Simulation summary

| Compound | Symmetry | Case | Method | Remark | Result |
|---|---|---|---|---|---|
| NiAs-type IrSn | No. 194 | - | r2SCAN meta-GGA | - | energy above the convex hull 0.0 meV/atom; cohesive energy (E_coh) 5.45 eV/atom; total density of states (TDOS) at E_F 0.37 per eV per atom; γ_bare 1.74 mJ/(mol K²); crystal density 13.3 g/cm3; E_form (SOC) -0.228 eV/atom |
| Ca8Zn2Al | No. 71 | - | r2SCAN meta-GGA | - | energy above the convex hull 91 meV/atom; cohesive energy (E_coh) 2.17 eV/atom; total density of states (TDOS) at E_F 0.69 per eV per atom; γ_bare 18.0 mJ/(mol K²); crystal density 2.29 g/cm3 |
| ScRhSnAl4 | No. 123 | biaxially strained by -0.5% in the (100) plane | PBEsol+DMFT | - | γ_el 5.432 mJ/(mol K²) |
| MgPd2 | No. 62 | - | r2SCAN meta-GGA | - | vibrational entropy S_vib at T = 50 K 10.8 J/(mol K); vibrational entropy S_vib at T = 100 K 35.1 J/(mol K); vibrational entropy S_vib at T = 200 K 75.0 J/(mol K); vibrational entropy S_vib at T = 298 K 102.3 J/(mol K); vibrational entropy S_vib at T = 600 K 153.0 J/(mol K); vibrational entropy S_vib at T = 1000 K 190.8 J/(mol K) |
| In2BiAs | No. 122 | - | r2SCAN+rVV10 | - | energy above the convex hull 20 meV/atom; cohesive energy (E_coh) 2.91 eV/atom; total density of states (TDOS) at E_F 0.004 per eV per atom; γ_bare 0.04 mJ/(mol K²); crystal density 6.54 g/cm3; E_form (SOC) -0.172 eV/atom |
| Sn3Te4 | No. 166 | - | r2SCAN+rVV10 | - | energy above the convex hull 0.0 meV/atom; cohesive energy (E_coh) 3.17 eV/atom; total density of states (TDOS) at E_F 0.56 per eV per atom; γ_bare 9.17 mJ/(mol K²); crystal density 6.44 g/cm3; E_form (SOC) -0.246 eV/atom |
| Mg30ZnAlO32 | No. 123 | - | r2SCAN meta-GGA | - | energy above the convex hull 58 meV/atom; cohesive energy (E_coh) 5.19 eV/atom; total density of states (TDOS) at E_F 0.07 per eV per atom; γ_bare 10.2 mJ/(mol K²); crystal density 3.69 g/cm3 |
| ZrOSe | No. 129 | - | PET-OMAD-S (machine-learned potential) | - | third-law entropy at 298.15 K 72.12 J/(mol K) |
| Sr2RhCu3 | No. 69 | - | r2SCAN meta-GGA | - | energy above the convex hull 66 meV/atom; cohesive energy (E_coh) 3.54 eV/atom; total density of states (TDOS) at E_F 0.41 per eV per atom; γ_bare 5.82 mJ/(mol K²); crystal density 5.93 g/cm3 |
| Ca3V2O7 | Cmc21 | - | harmonic phonons in HSE06 (with PBEsol+U's Born charges) | - | vibrational entropy at 298 K (HSE06) 228 J/(mol K); lattice heat capacity at 298 K from HSE06 harmonic phonons 234 J/(mol K); high-to-low edge ratio of the lowest-lying vibrational band gap with the HSE06 hybrid functional (1 for a gapless spectrum) 1; HSE06 highest zone-center phonon frequency without the non-analytical correction 820 cm^-1; HSE06 imaginary soft-mode frequency (most negative value, 0 if none) 0 cm^-1; lowest HSE06 optical phonon frequency at Γ (negative if imaginary) 95 cm^-1 |
| ScNb3Fe8 | No. 160 | - | r2SCAN meta-GGA | - | energy above the convex hull 8 meV/atom; cohesive energy (E_coh) 5.11 eV/atom; total density of states (TDOS) at E_F 0.79 per eV per atom; γ_bare 22.3 mJ/(mol K²); crystal density 7.69 g/cm3 |
| LiTiO2 | I41/amd | - | PBEsol, harmonic, at constant volume | - | isochoric heat capacity at T = 298 K from harmonic lattice dynamics (DFT-PBEsol) 74.0 J/(mol K) |
| Nb2PtAl3 | No. 194 | - | r2SCAN meta-GGA | - | energy above the convex hull 0.0 meV/atom; cohesive energy (E_coh) 5.66 eV/atom; total density of states (TDOS) at E_F 0.22 per eV per atom; γ_bare 3.18 mJ/(mol K²); crystal density 8.20 g/cm3; E_form (SOC) -0.767 eV/atom |
| η-carbide-type Ti4Cu2O | - | - | r2SCAN meta-GGA | - | energy above the convex hull 0.0 meV/atom; cohesive energy (E_coh) 5.16 eV/atom; total density of states (TDOS) at E_F 0.57 per eV per atom; γ_bare 9.38 mJ/(mol K²); crystal density 6.01 g/cm3 |
| Y4MgRu3 | No. 123 | - | r2SCAN meta-GGA | - | energy above the convex hull 43 meV/atom; cohesive energy (E_coh) 4.90 eV/atom; total density of states (TDOS) at E_F 0.52 per eV per atom; γ_bare 9.76 mJ/(mol K²); crystal density 6.75 g/cm3 |
| Pd5Ag4 | I4/mmm | - | PBEsol+DMFT | - | γ_el 9.864 mJ/(mol K²) |
| Cs3RbSc2Br9 | No. 164 | - | r2SCAN+rVV10 | - | energy above the convex hull 51 meV/atom; cohesive energy (E_coh) 3.63 eV/atom; total density of states (TDOS) at E_F 0.22 per eV per atom; γ_bare 8.0 mJ/(mol K²); crystal density 3.85 g/cm3 |
| SrGeSe2 | No. 26 | - | r2SCAN+rVV10 | - | heat capacity C_v at 50 K 42.0 J/(mol K); heat capacity C_v at 100 K 74.8 J/(mol K); heat capacity C_v at 200 K 92.0 J/(mol K); heat capacity C_v at 298 K 96.0 J/(mol K); heat capacity C_v at 600 K 98.8 J/(mol K); heat capacity C_v at 1000 K 99.6 J/(mol K) |
| glassy Si-N-H (47 at.% N and 5 at.% H, balance Si, 2.860 g/cm3) | - | - | r2SCAN+rVV10 | a learned potential made the glass | vibrational entropy S_vib at 300 K 1.30 k_B per atom; zero point energy E_ZP 109 meV/atom |
| TiVO4 | No. 44 | (010)-oriented surface, 3.8 Å thick layer | PBEsol+DMFT | - | γ_el 20.688 mJ/(mol K²) |
| Zr2MoIn | No. 123 | - | r2SCAN meta-GGA | - | energy above the convex hull 9 meV/atom; cohesive energy (E_coh) 5.13 eV/atom; total density of states (TDOS) at E_F 0.55 per eV per atom; γ_bare 5.24 mJ/(mol K²); crystal density 7.98 g/cm3 |
| Y2Ni3InGe4 | No. 115 | - | PBEsol+DMFT | - | γ_el 10.04 mJ/(mol K²) |
| TiZrTaSe6 | P3m1 | -1.5% biaxial strain in the (0001) plane | PBEsol+DMFT | - | γ_el 7.542 mJ/(mol K²) |
| AuSiAs | No. 5 | - | r2SCAN meta-GGA | - | vibrational entropy S_vib at T = 50 K 11.1 J/(mol K); vibrational entropy S_vib at T = 100 K 31.8 J/(mol K); vibrational entropy S_vib at T = 200 K 66.9 J/(mol K); vibrational entropy S_vib at T = 298 K 92.7 J/(mol K); vibrational entropy S_vib at T = 600 K 141.9 J/(mol K); vibrational entropy S_vib at T = 1000 K 179.4 J/(mol K) |
| VMnB | P-62m | - | r2SCAN meta-GGA | - | energy above the convex hull 69 meV/atom; cohesive energy (E_coh) 5.24 eV/atom; total density of states (TDOS) at E_F 0.28 per eV per atom; γ_bare 2.01 mJ/(mol K²); crystal density 6.85 g/cm3 |
| CoPdP | P4/nmm | (100) surface, 5.3 Å film | PBEsol+DMFT | - | γ_el 4.503 mJ/(mol K²) |
| CaLaIrRuSn2 | No. 25 | - | PBEsol+DMFT | - | γ_el 9.690 mJ/(mol K²) |
| Hf3Ge2 | No. 127 | - | r2SCAN meta-GGA | - | heat capacity C_v at 50 K 40.0 J/(mol K); heat capacity C_v at 100 K 85.0 J/(mol K); heat capacity C_v at 200 K 112.0 J/(mol K); heat capacity C_v at 298 K 119.0 J/(mol K); heat capacity C_v at 600 K 123.0 J/(mol K); heat capacity C_v at 1000 K 124.0 J/(mol K) |
| LaCu3O4 | Pm-3n | - | r2SCAN+U | - | energy above the convex hull 79 meV/atom; total density of states (TDOS) at E_F 0.22 per eV per atom; γ_bare 4.24 mJ/(mol K²); crystal density 6.83 g/cm3 |
| Ag2SnSbSe4 | No. 139 | - | r2SCAN+rVV10 | - | energy above the convex hull 67 meV/atom; cohesive energy (E_coh) 3.15 eV/atom; total density of states (TDOS) at E_F 0.40 per eV per atom; γ_bare 7.60 mJ/(mol K²); crystal density 6.94 g/cm3; E_form (SOC) -0.223 eV/atom |
| beta-KCeF4 | - | - | r2SCAN+U | - | heat capacity C_v at 50 K 27.6 J/(mol K); heat capacity C_v at 100 K 75.0 J/(mol K); heat capacity C_v at 200 K 120.6 J/(mol K); heat capacity C_v at 298 K 135.0 J/(mol K); heat capacity C_v at 600 K 145.8 J/(mol K); heat capacity C_v at 1000 K 148.2 J/(mol K) |
| Pt2TiO6 | No. 136 | - | r2SCAN+U, harmonic | - | ratio of upper to lower edge of the lowest phonon band gap (r2SCAN+U, 1 if no gap) 1.35; vibrational zero-point energy at the r2SCAN+U level 76.7 meV/atom; lattice vibrational entropy at 298 K from r²SCAN+U harmonic phonons 148.5 J/(mol K) |